Within MACE-MPA-0 (machine-learned potential), SbAlNAs (P3m1, trigonal) is found to have a unit-cell volume of 81.41 Å³ and a number of formula units Z of 1.

Y3Ni2Ge3 (Cmcm) was studied in r²SCAN, where its unit cell volume (Z = 4) equals 607.4 Å³ and its volume per atom equals 18.98 Å³.